* Y3RuCu2 (space group P4/mmm): r²SCAN mean Bader basin volume (Y) 15.9 Å³, mean Bader basin volume (Ru) 26.6 Å³, mean Bader basin volume (Cu) 24.1 Å³
* MgPd4Ga3 (space group #166): r²SCAN mean Bader basin volume (Mg) 5.3 Å³, mean Bader basin volume (Pd) 18.5 Å³, mean Bader basin volume (Ga) 12.8 Å³
* Sc3Au2Al3 (space group P-62m): r²SCAN mean Bader basin volume (Sc) 11.3 Å³, mean Bader basin volume (Au) 28.8 Å³, mean Bader basin volume (Al) 20.9 Å³
* GdBrF2 (space group #166): r²SCAN+rVV10 mean Bader basin volume (Gd) 14.2 Å³, mean Bader basin volume (Br) 35.6 Å³, mean Bader basin volume (F) 11.1 Å³
* dicalcium nitride (space group #166): r²SCAN+rVV10 mean Bader basin volume (Ca) 24.5 Å³, mean Bader basin volume (N) 22.1 Å³
* Sc6CO2N2 (space group C2/m): r²SCAN mean Bader basin volume (Sc) 10.4 Å³, mean Bader basin volume (C) 16.4 Å³, mean Bader basin volume (O) 13.1 Å³, mean Bader basin volume (N) 14.3 Å³
* K2Sc2HfS6 (space group #12): r²SCAN mean Bader basin volume (K) 21.5 Å³, mean Bader basin volume (Sc) 10.1 Å³, mean Bader basin volume (Hf) 12.2 Å³, mean Bader basin volume (S) 31.3 Å³
* Ti6MoFe5 (space group Cmmm): r²SCAN mean Bader basin volume (Ti) 10.2 Å³, mean Bader basin volume (Mo) 20.0 Å³, mean Bader basin volume (Fe) 16.9 Å³
* Tl3LaY2S6 (space group #12): r²SCAN+rVV10 mean Bader basin volume (Tl) 30.1 Å³, mean Bader basin volume (La) 20.9 Å³, mean Bader basin volume (Y) 14.6 Å³, mean Bader basin volume (S) 30.1 Å³
* HfSe2Cl12 (space group #43): r²SCAN+rVV10 mean Bader basin volume (Hf) 11.4 Å³, mean Bader basin volume (Se) 14.3 Å³, mean Bader basin volume (Cl) 29.4 Å³
* Cs2GdScSe4 (space group #164): r²SCAN+rVV10 mean Bader basin volume (Cs) 35.8 Å³, mean Bader basin volume (Gd) 17.3 Å³, mean Bader basin volume (Sc) 11.4 Å³, mean Bader basin volume (Se) 36.1 Å³
* Fr2PoBr2Cl4 (space group I4/mmm): r²SCAN+rVV10 mean Bader basin volume (Fr) 41.7 Å³, mean Bader basin volume (Po) 18.9 Å³, mean Bader basin volume (Br) 37.8 Å³, mean Bader basin volume (Cl) 33.0 Å³